natisite-type GeNa<sub>2</sub>O<sub>5</sub>Ti by HSE06 hybrid DFT → magnetization M 0.00 Bohr magnetons per atom
SiSn<sub>2</sub>Te<sub>6</sub> (space group C2/c) by r2SCAN+rVV10 → magnetization M 0.00 Bohr magnetons per atom
ZnCr3(SO4)6 (space group R3) by HSE06 hybrid DFT → magnetization M 0.24 Bohr magnetons per atom
Ba<sub>2</sub>IrO<sub>6</sub>Pd (space group C2/m) by r2SCAN meta-GGA → magnetization M 0.00 Bohr magnetons per atom